* FeCo$_2$Pt$_5$ (Imma): EAM (force field) Hill-averaged shear modulus G$_H$ 72.09 GPa, aggregate Young's modulus Y (VRH) 197.6 GPa, maximum zone-centre vibrational frequency of the computational cell 229.2 1/cm, relative energy vs. Cmmm ordering -6.964 meV per atom, Voigt-Reuss-Hill Poisson ratio ν$_{VRH}$ 0.371, longitudinal wave speed c$_L$ in a polycrystal 4.443 km s⁻¹
* Mg$_4$ZnHgO$_6$ (C2/m): PBEsol Hill-averaged shear modulus G$_H$ 69.52 GPa, aggregate Young's modulus Y (VRH) 181.1 GPa, maximum zone-centre vibrational frequency of the computational cell 548.3 1/cm, Voigt-Reuss-Hill Poisson ratio ν$_{VRH}$ 0.302, longitudinal wave speed c$_L$ in a polycrystal 6.321 km s⁻¹, v$_t$ (polycrystal) 3.364 km s⁻¹
* SrMoSe$_4$ (I4$_1$/a): PET-MAD-S 1.6+D3(BJ) (machine-learned potential) Hill-averaged shear modulus G$_H$ 12.43 GPa, aggregate Young's modulus Y (VRH) 33.46 GPa, stiffness matrix element C11 55.82 GPa, stiffness matrix element C12 28.17 GPa, stiffness matrix element C13 27.13 GPa, stiffness matrix element C33 48.80 GPa
* KNiF$_2$Cl$_2$ (P4/mmm): PET-OMat-S (machine-learned potential) Hill-averaged shear modulus G$_H$ 22.01 GPa, aggregate Young's modulus Y (VRH) 56.01 GPa, stiffness matrix element C11 87.38 GPa, stiffness matrix element C12 15.75 GPa, stiffness matrix element C13 22.77 GPa, stiffness matrix element C33 72.12 GPa